Computed values

formula	space group	theory	theoretical Eg^dir − Eg (optimally tuned hybrid) [eV]
BiBa₃O₃Br₃	R3m, #160	an optimally tuned hybrid (PBE-based, with a spin-orbit correction)	0.14
Sb₂As₂S₅I₂	C2, #5	an optimally tuned hybrid (PBE-based, with a spin-orbit correction)	0.06